Calculated properties

MACE-MPA-0 (machine-learned potential) run on HfFeGe (space group No. 194) finished: unit cell volume (Z = 2) = 93.39 Å³, volume per atom = 15.56 Å³
r2SCAN run on BaMg₂Ga (space group No. 63) finished: unit-cell volume = 469.6 Å³, number of atoms in the cell = 16
r2SCAN run on BP (space group No. 136) finished: cell volume V = 98.21 Å³, number of atoms in the cell = 8
MS0 run on ordered Na₀.₅Li₀.₅SnCl₃ (space group No. 146) finished: cell volume (hexagonal axes) = 823.6 Å³, number of atoms in the cell = 30, volume per atom = 27.45 Å³